First-principles data

Boltzmann equation in r2SCAN gives Ti5GaSb3 in P63/mcm (temperature: 300) an average phonon broadening relative to mode frequency at 300 K from the BTE with the r2SCAN functional of 0.67 % and a coherence fraction κC/(κP + κC) at 300 K from r2SCAN BTE calculations of 4.23 %.